a-Ta$_{24.7}$Al$_{5.4}$O$_{69.9}$ by r²SCAN (remark: a learned potential made the glass) => low-frequency dielectric constant 16.391
tetragonal MgBeGe$_2$P$_4$ [I$\bar{4}$] by PET-OMat-S (machine-learned potential) => C$_{44}$ 53.56 GPa, Poisson's ratio (Hill) 0.253, isotropic aggregate V$_P$ 6.387 km s⁻¹, v$_t$ (polycrystal) 3.672 km s⁻¹, Debye temperature derived from elastic moduli 446.6 K
tetragonal UPt$_2$Ge$_2$ [I4/mmm] by GGA-PBEsol => density of states N(E) averaged over approximately E$_F$ ± 0.4 eV 1.611 states/eV per atom, largest on-site spin moment 2.131 μ_B
Mn5S8 [C2/m] by r²SCAN => N(E$_F$) 0.36 per eV per atom
monoclinic SrZrGe$_2$O$_7$ [C2], at 300 K by r²SCAN => a-axis lattice thermal conductivity of a single 100 nm grain 2.4 W m⁻¹ K⁻¹, single-grain lattice thermal conductivity κ$_l$ (b axis, 100 nm grain) 1.6 W m⁻¹ K⁻¹, single-grain lattice thermal conductivity κ$_l$ (c axis, 100 nm grain) 2.5 W m⁻¹ K⁻¹
tetragonal Y$_3$RhCu$_2$ [P4/mmm] by r²SCAN => Drude plasma frequency 4.46 eV, v$_F$,rms 4.83 ×10⁵ m/s, bulk resistivity × electron mean free path 13.3 ×10⁻¹⁶ Ω m², lowest plasma frequency ω$_p$ 3.56 eV, largest principal value of ω$_p$ 4.85 eV, best-axis ρλ 11.4 ×10⁻¹⁶ Ω m²
hexagonal Ti$_3$Co$_2$Ga$_3$ [P$\bar{6}$2m] by r²SCAN (remark: metallic, and in good metals electrons carry most of the heat) => B/G ratio 1.71, speed of sound (longitudinal) 6.11 km s⁻¹, shear sound velocity 3.50 km s⁻¹, Debye-averaged speed of sound 3.89 km s⁻¹, Debye temperature (Θ$_D$) 478 K, amorphous limit of the lattice thermal conductivity 1.2 W m⁻¹ K⁻¹
ZrAl3-type Pd$_3$In, hole carriers by r2SCAN with spin–orbit coupling (remark: The undoped crystal's own electrons and holes change the coefficient by 10 μV/K or more up to 10²¹ per cm³ at 300 K, up to 10²¹ at 600 K and up to 10²¹ at 900 K, and the second set's often at heavier doping and lower temperature too. Those values, of which some even have their sign reversed, hang on the overlap, and on giving electrons and holes the same relaxation time) => (PF/τ)_max (300 K) 0.47 ×10¹⁰ W/(m K² s), (PF/τ)_max (600 K) 0.0018 ×10¹⁰ W/(m K² s)